Calculated properties

Task: estimate the LDA result for CsLi2As (space group Pmmn).
Answer: unit-cell volume 199.2 Å³ and number of formula units Z 2

Q: What does r²SCAN+rVV10 give for La$_4$GeSiSe$_2$ (space group Imma, #74)?
A: The unit-cell volume (32 atoms) is 949.1 Å³.

Q: What does r2SCAN give for Li$_2$Ti$_2$VN$_5$ (space group C2/c, #15)?
A: The unit-cell volume (40 atoms) is 425.6 Å³ and the volume per atom is 10.64 Å³.

Q: What does HSEsol+SOC give for Ta3W (space group Pm-3n)?
A: The unit-cell volume is 139.5 Å³ and the number of atoms in the cell is 8.

Task: estimate the LDA result for SrHe$_2$TiF$_6$ (space group Fm$\bar{3}$m, #225).
Answer: unit-cell volume (Z = 4) 596.4 Å³

Q: What does SevenNet-0 (machine-learned potential) give for NbMoIr$_2$Co$_4$ (space group Cmmm, #65)?
A: The unit-cell volume is 208.7 Å³, the number of atoms in the cell is 16 and the volume per atom is 13.05 Å³.

Task: estimate the LDA result for ordered PbSe$_{0.75}$S$_{0.25}$ (space group Pm$\bar{3}$m, #221).
Answer: unit-cell volume (8 atoms) 215.1 Å³ and volume per atom 26.88 Å³

Q: What does r2SCAN give for Ni$_3$Au$_3$Sn$_2$ (space group R$\bar{3}$m, #166)?
A: The unit-cell volume (hexagonal axes) is 389.5 Å³ and the number of atoms in the cell is 24.

Q: What does PET-MAD-S 1.6 (machine-learned potential) give for BAlP$_2$ (space group R3m, #160)?
A: The unit-cell volume (hexagonal axes, 12 atoms) is 191.3 Å³.

Task: estimate the r²SCAN+rVV10 result for SnO$_2$ (space group P2$_1$/c, #14).
Answer: unit-cell volume 279.9 Å³ and number of atoms in the cell 24

Task: estimate the AM05 result for Mo2V3Co (space group R-3m).
Answer: unit-cell volume (hexagonal axes) 239.0 Å³ and number of atoms in the cell 18

Task: estimate the PET-OMat-S (machine-learned potential) result for InGaAlSb$_3$ (space group P3m1, #156).
Answer: unit-cell volume (6 atoms) 193.5 Å³